DFT results

formula & space group & case & functional & remark & result & experiment \\
\hline
Gd₅Au₂Sb & I4/mcm & - & r²SCAN & - & E_above_hull 12 meV atom⁻¹; atomization energy per atom 4.50 eV per atom; D(E_F) 0.91 per eV per atom; bare linear specific-heat coefficient γ_b 17.12 mJ/(mol K²); density 9.90 g cm⁻³; ΔH_f (incl. SOC) -0.838 eV per atom & - \\
Sr₂W₂N₅ & C2/m & - & r²SCAN & - & E_above_hull 48 meV atom⁻¹; atomization energy per atom 5.75 eV per atom; D(E_F) 0.13 per eV per atom; bare linear specific-heat coefficient γ_b 2.70 mJ/(mol K²); density 7.27 g cm⁻³; ΔH_f (incl. SOC) -0.911 eV per atom & - \\
compound CoSb & - & - & r²SCAN & - & relative volume of formation -17.4 %; heat of formation -8.00 kJ/mol; formation energy relative to competing phases 11.2 kJ/mol; Young's modulus E 147 GPa; bulk modulus 100 GPa; shear modulus 59 GPa & - \\
Sb₃O₇ & Imma & - & r²SCAN & - & E_above_hull 126 meV atom⁻¹; atomization energy per atom 4.07 eV per atom; D(E_F) 0.06 per eV per atom; bare linear specific-heat coefficient γ_b 1.3 mJ/(mol K²); density 5.82 g cm⁻³; ΔH_f (incl. SOC) -1.301 eV per atom & - \\
RbEu₃F₁₀ & Fm3̄m & - & r²SCAN & - & isochoric heat capacity C_V at T = 50 K 76 J/(mol K); isochoric heat capacity C_V at T = 100 K 175 J/(mol K); isochoric heat capacity C_V at T = 200 K 276 J/(mol K); isochoric heat capacity C_V at T = 298 K 312 J/(mol K); isochoric heat capacity C_V at T = 600 K 339 J/(mol K); isochoric heat capacity C_V at T = 1000 K 346 J/(mol K) & - \\
CsKSiSeS₂ & C2/m & - & r2SCAN+rVV10 & - & isochoric heat capacity C_V at T = 50 K 60.6 J/(mol K); isochoric heat capacity C_V at T = 100 K 95.4 J/(mol K); isochoric heat capacity C_V at T = 200 K 124.2 J/(mol K); isochoric heat capacity C_V at T = 298 K 135.6 J/(mol K); isochoric heat capacity C_V at T = 600 K 145.8 J/(mol K); isochoric heat capacity C_V at T = 1000 K 148.2 J/(mol K) & - \\
ScMgZr & I4mm & - & r²SCAN & - & E_above_hull 8 meV atom⁻¹; atomization energy per atom 3.84 eV per atom; D(E_F) 0.75 per eV per atom; bare linear specific-heat coefficient γ_b 5.31 mJ/(mol K²); density 3.79 g cm⁻³ & - \\
Zr3Se & P42/n & - & r²SCAN & - & E_above_hull 5 meV atom⁻¹; atomization energy per atom 5.69 eV per atom; D(E_F) 0.66 per eV per atom; bare linear specific-heat coefficient γ_b 6.24 mJ/(mol K²); density 7.10 g cm⁻³ & - \\
ScAg₂Sn & Pmmn & - & r²SCAN & - & E_above_hull 84 meV atom⁻¹; atomization energy per atom 3.55 eV per atom; D(E_F) 0.39 per eV per atom; bare linear specific-heat coefficient γ_b 3.64 mJ/(mol K²); density 7.82 g cm⁻³; ΔH_f (incl. SOC) -0.291 eV per atom & - \\
Mo₃Co₃Pt & R3m & at 8 GPa & PBEsol+DMFT & - & electronic specific-heat coefficient γ 33.222 mJ/(mol K²) & - \\
SrIrP & P2₁3 & - & r²SCAN & - & isochoric heat capacity C_V at T = 50 K 24.6 J/(mol K); isochoric heat capacity C_V at T = 100 K 45.6 J/(mol K); isochoric heat capacity C_V at T = 200 K 62.7 J/(mol K); isochoric heat capacity C_V at T = 298 K 68.4 J/(mol K); isochoric heat capacity C_V at T = 600 K 73.2 J/(mol K); isochoric heat capacity C_V at T = 1000 K 74.1 J/(mol K) & - \\
ScNi2Sb & P63/mmc & - & PBEsol+DMFT & - & electronic specific-heat coefficient γ 9.908 mJ/(mol K²) & - \\
Nb2ZrSe4Te2 & P-3m1 & - & PBEsol+DMFT & - & electronic specific-heat coefficient γ 15.768 mJ/(mol K²) & - \\
Zr2NiSi2 & C2/m & (010) surface, 3.9 Å film & PBEsol+DMFT & - & electronic specific-heat coefficient γ 5.045 mJ/(mol K²) & - \\
Tm₆ReO₁₂ & R3̄ & - & r²SCAN & - & isochoric heat capacity C_V at T = 50 K 74 J/(mol K); isochoric heat capacity C_V at T = 100 K 171 J/(mol K); isochoric heat capacity C_V at T = 200 K 304 J/(mol K); isochoric heat capacity C_V at T = 298 K 374 J/(mol K); isochoric heat capacity C_V at T = 600 K 445 J/(mol K); isochoric heat capacity C_V at T = 1000 K 462 J/(mol K) & - \\
MgCdSSe & Pmm2 & - & PBEsol & - & lowest zone-centre optic mode frequency (negative when imaginary) 62.66 cm-1; mean linear thermal expansivity at room temperature 3.768 10⁻⁶/K; Grüneisen parameter at room temperature 0.407; constant-pressure heat capacity (Cp) at room temperature 92.36 J/(mol K); entropy S at T = 298.15 K 138.80 J/(mol K) & - \\
CaMg₁₁Pd & C2/m & - & r²SCAN & - & E_above_hull 25 meV atom⁻¹; atomization energy per atom 2.06 eV per atom; D(E_F) 0.54 per eV per atom; bare linear specific-heat coefficient γ_b 16.5 mJ/(mol K²); density 2.32 g cm⁻³ & - \\
amorphous Si₃₈Sr₂.₉O₁₉.₅N₃₉.₆ & - & - & r2SCAN+rVV10 & a learned potential made the glass & vibrational entropy at room temperature 1.41 k_B per atom; phonon zero-point energy 106 meV atom⁻¹ & - \\
Nb6CN5 & R32 & - & PBEsol+DMFT & - & electronic specific-heat coefficient γ 13.26 mJ/(mol K²) & - \\
HgAl2Te4 & I-4 & - & r2SCAN+rVV10 & - & isochoric heat capacity C_V at T = 50 K 79.1 J/(mol K); isochoric heat capacity C_V at T = 100 K 121.1 J/(mol K); isochoric heat capacity C_V at T = 200 K 154.0 J/(mol K); isochoric heat capacity C_V at T = 298 K 164.5 J/(mol K); isochoric heat capacity C_V at T = 600 K 172.2 J/(mol K); isochoric heat capacity C_V at T = 1000 K 173.6 J/(mol K) & - \\
Sr₂Ag₄InGa₃ & P4̄m2 & - & r²SCAN & - & E_above_hull 45 meV atom⁻¹; atomization energy per atom 2.92 eV per atom; D(E_F) 0.44 per eV per atom; bare linear specific-heat coefficient γ_b 10.4 mJ/(mol K²); density 6.82 g cm⁻³ & - \\
NiTiTe₂ & P3̄m1 & double counting: fixed, bands: pbesol, kelvin: 600 & PBEsol+DMFT at 600 K with a fixed double counting & - & minimum of the magnetic-ion character at the VBM and at the CBM (DMFT, 0 if gapless or if the gap is set by a wide band) 0.00 %; electronic heat capacity coefficient by DMFT 5.6 mJ/(mol K²) & - \\
AgFeV2O7 & P-1 & - & r2SCAN+U & - & vibrational entropy S_vib at T = 50 K 25 J/(mol K); vibrational entropy S_vib at T = 100 K 75 J/(mol K); vibrational entropy S_vib at T = 200 K 169 J/(mol K); vibrational entropy S_vib at T = 298 K 245 J/(mol K); vibrational entropy S_vib at T = 600 K 407 J/(mol K); vibrational entropy S_vib at T = 1000 K 539 J/(mol K) & - \\
PdNi₄ & I4/m & (110) surface, 4.0 Å thick & PBEsol+DMFT & - & electronic specific-heat coefficient γ 223.10 mJ/(mol K²) & - \\
ordered Al₀.₄In₀.₆N & Imm2 & - & PET-OMAD-S (machine-learned potential) & - & lowest zone-centre optic mode frequency (negative when imaginary) 83.74 cm-1; mean linear thermal expansivity at room temperature 3.312 10⁻⁶/K; Grüneisen parameter at room temperature 0.683; constant-pressure heat capacity (Cp) at room temperature 36.24 J/(mol K); entropy S at T = 298.15 K 36.70 J/(mol K) & - \\
TiTaCu & P4/nmm & - & r²SCAN & - & E_above_hull 37 meV atom⁻¹; atomization energy per atom 5.57 eV per atom; D(E_F) 0.89 per eV per atom; bare linear specific-heat coefficient γ_b 6.30 mJ/(mol K²); density 10.46 g cm⁻³; ΔH_f (incl. SOC) -0.065 eV per atom & - \\
Hf₂BeGeTe & P6̄m2 & element: Ge & r2SCAN+rVV10, harmonic, at constant volume & - & constant-volume heat capacity at 298 K (r2SCAN, harmonic approximation) 109.5 J/(mol K) & - \\
HgIBr & Cmc2₁ & - & r2SCAN+rVV10 & - & vibrational entropy S_vib at T = 50 K 53.1 J/(mol K); vibrational entropy S_vib at T = 100 K 93.9 J/(mol K); vibrational entropy S_vib at T = 200 K 141.6 J/(mol K); vibrational entropy S_vib at T = 298 K 170.7 J/(mol K); vibrational entropy S_vib at T = 600 K 222.6 J/(mol K); vibrational entropy S_vib at T = 1000 K 260.7 J/(mol K) & - \\
ZrCuSiAs & P4/nmm & - & r2SCAN, harmonic & - & ratio of upper to lower edge energy of the lowest-energy phonon gap with the r2SCAN meta-GGA (taken as 1 if gapless) 1; phonon zero-point energy computed with the r2SCAN functional 36.7 meV atom⁻¹; vib. entropy (298 K, r2SCAN) 116.4 J/(mol K) & - \\
Cs₂NpBr₆ & Fm3̄m & - & r2SCAN+rVV10 & - & vibrational entropy S_vib at T = 50 K 123.3 J/(mol K); vibrational entropy S_vib at T = 100 K 242.1 J/(mol K); vibrational entropy S_vib at T = 200 K 385.2 J/(mol K); vibrational entropy S_vib at T = 298 K 472.5 J/(mol K); vibrational entropy S_vib at T = 600 K 627.3 J/(mol K); vibrational entropy S_vib at T = 1000 K 741.6 J/(mol K) & - \\
D022-TiGa₃ & - & - & r²SCAN & - & λ_e-ph 0.23; Σλ_ν/λ for the three lowest phonon branches (ν = 1–3) 30 %; SC transition temperature (Tc) 0.00 K; T_c^aniso 0.00 K; electronic specific heat coefficient γ including electron-phonon enhancement 3.7 mJ/(K² mol of formula units); total DOS at the Fermi level (both spins) 0.32 per eV per atom & Sommerfeld coefficient 3.6 mJ/(mol K²) (tetragonal) \\
Y₅Co₂Si & I4/mcm & - & r²SCAN & - & E_above_hull 52 meV atom⁻¹; atomization energy per atom 4.61 eV per atom; D(E_F) 0.62 per eV per atom; bare linear specific-heat coefficient γ_b 11.76 mJ/(mol K²); density 5.20 g cm⁻³ & - \\